First-principles data

r2SCAN run on Ru3Y4 in No. 217, Mössbauer hyperfine parameters of 99Ru finished: δIS (Ru, rel. to Ru metal) = -0.08 mm/s, Ru Mössbauer quadrupole coupling constant e²qQ = 0.69 mm/s, electric field gradient (EFG) Vzz at ruthenium nuclei = 8.93 ×10²¹ V/m², ruthenium electric field gradient (EFG) asymmetry parameter = 0.00
r2SCAN run on Ti4C3N in Pm-3m finished: stiffness matrix element C11 = 557 GPa, stiffness matrix element C12 = 133 GPa, stiffness matrix element C44 = 209 GPa